EAM (force field) gives Ti3PdNi2 (P4/mmm) (remark: doubtful: it relaxed to a cell whose proportions differ from the given one's by over 8%) a G_VRH of 35.93 GPa, a Young's modulus (Voigt–Reuss–Hill average) of 98.69 GPa, a c11 of 146.0 GPa, a c12 of 112.8 GPa, a c13 of 127.8 GPa and a c33 of 143.8 GPa.

PET-OMat-S (machine-learned potential) gives Hf2Ir2Co2ZnIn (P-4m2) a G_VRH of 61.68 GPa, a Young's modulus (Voigt–Reuss–Hill average) of 165.6 GPa, a c11 of 278.5 GPa, a c12 of 89.88 GPa, a c13 of 154.6 GPa and a c33 of 222.8 GPa.

SevenNet-l3i5 (machine-learned potential) predicts that Ru2Co2CuAl5 (P4/mmm) has a G_VRH of 59.89 GPa, a Young's modulus (Voigt–Reuss–Hill average) of 160.1 GPa, a c11 of 242.6 GPa, a c12 of 137.5 GPa, a c13 of 129.8 GPa and a c33 of 202.4 GPa.

PET-MAD-S 1.6 (machine-learned potential) predicts that Cu2Al2SeTe3 (C2) has a G_VRH of 24.31 GPa, a Young's modulus (Voigt–Reuss–Hill average) of 63.61 GPa, a Poisson's ratio (Voigt–Reuss–Hill average) of 0.308, a longitudinal wave speed c_L in a polycrystal of 4.125 km s⁻¹, an aggregate shear-wave velocity V_S of 2.171 km s⁻¹ and a Debye characteristic temperature from elastic data of 244.4 K.

SevenNet-l3i5 (machine-learned potential) gives CaAgTe2 (P4/mmm) a G_VRH of 8.91 GPa, a Young's modulus (Voigt–Reuss–Hill average) of 24.65 GPa, a c11 of 51.42 GPa, a c12 of 38.59 GPa, a c13 of 17.16 GPa and a c33 of 67.78 GPa.

PET-OMat-S+D3(BJ) (machine-learned potential) predicts that Zn3Se2Te (C222) has a G_VRH of 31.54 GPa, a Young's modulus (Voigt–Reuss–Hill average) of 80.98 GPa, a Poisson's ratio (Voigt–Reuss–Hill average) of 0.284, a longitudinal wave speed c_L in a polycrystal of 4.149 km s⁻¹, an aggregate shear-wave velocity V_S of 2.280 km s⁻¹ and a Debye characteristic temperature from elastic data of 270.2 K.

MACE-MPA-0 (machine-learned potential) predicts that NiAu2 (Cmmm) (Cmmm order) has a G_VRH of 35.52 GPa, a Young's modulus (Voigt–Reuss–Hill average) of 98.42 GPa, a highest phonon frequency at q = 0 for the cell used in the calculation of 164.4 cm-1, a relative energy vs. I4/mmm ordering of 44.44 meV per atom, a Poisson's ratio (Voigt–Reuss–Hill average) of 0.386 and a longitudinal wave speed c_L in a polycrystal of 3.463 km s⁻¹.

SevenNet-0 (machine-learned potential) gives AlPbP (R3m) a G_VRH of 13.91 GPa, a Young's modulus (Voigt–Reuss–Hill average) of 38.36 GPa, a c11 of 78.63 GPa, a c12 of 44.52 GPa, a c13 of 35.43 GPa and a c33 of 86.39 GPa.

MACE-MPA-0 (machine-learned potential) predicts that BaSbO3 (R-3) has a G_VRH of 37.49 GPa, a Young's modulus (Voigt–Reuss–Hill average) of 101.2 GPa, a c11 of 164.0 GPa, a c12 of 107.0 GPa, a c13 of 76.85 GPa and a c33 of 167.6 GPa.

PET-OMat-S (machine-learned potential) gives Sc3In2Te6 (C2/m) a G_VRH of 17.82 GPa, a Young's modulus (Voigt–Reuss–Hill average) of 44.29 GPa, a Poisson's ratio (Voigt–Reuss–Hill average) of 0.242, a longitudinal wave speed c_L in a polycrystal of 3.140 km s⁻¹, an aggregate shear-wave velocity V_S of 1.831 km s⁻¹ and a Debye characteristic temperature from elastic data of 190.3 K.

SevenNet-l3i5 (machine-learned potential) gives Ca2GdIn9 (I4/mmm) a G_VRH of 11.12 GPa, a Young's modulus (Voigt–Reuss–Hill average) of 30.47 GPa, a c11 of 55.74 GPa, a c12 of 28.29 GPa, a c13 of 33.36 GPa and a c33 of 49.80 GPa.

PBEsol predicts that Ga7P4N3 (R3m) has a G_VRH of 54.77 GPa, a Young's modulus (Voigt–Reuss–Hill average) of 140.1 GPa, a c11 of 175.8 GPa, a c12 of 68.84 GPa, a c13 of 57.46 GPa and a c33 of 234.2 GPa.

MACE-MPA-0 (machine-learned potential) predicts that PdSn2 (Fm-3m) has a G_VRH of 18.84 GPa, a Young's modulus (Voigt–Reuss–Hill average) of 51.98 GPa, a c11 of 113.3 GPa, a c12 of 51.02 GPa, a c44 of 13.30 GPa and a Poisson's ratio (Voigt–Reuss–Hill average) of 0.379.

PBEsol gives ordered PbS0.5Se0.5 (Cm) a G_VRH of 31.15 GPa, a Young's modulus (Voigt–Reuss–Hill average) of 78.94 GPa and a Poisson's ratio (Voigt–Reuss–Hill average) of 0.267.

PBEsol gives ZrPdSi (Pnma) a G_VRH of 99.69 GPa, a Young's modulus (Voigt–Reuss–Hill average) of 251.7 GPa, a Poisson's ratio (Voigt–Reuss–Hill average) of 0.263, a longitudinal wave speed c_L in a polycrystal of 6.313 km s⁻¹, an aggregate shear-wave velocity V_S of 3.582 km s⁻¹ and a Debye characteristic temperature from elastic data of 469.8 K.

MACE-MPA-0 (machine-learned potential) predicts that FeSn2TaO8 (Immm) (remark: not the ground state) has a G_VRH of 85.31 GPa, a Young's modulus (Voigt–Reuss–Hill average) of 221.2 GPa, a Poisson's ratio (Voigt–Reuss–Hill average) of 0.296, a longitudinal wave speed c_L in a polycrystal of 6.534 km s⁻¹, an aggregate shear-wave velocity V_S of 3.516 km s⁻¹ and a Debye characteristic temperature from elastic data of 509.4 K.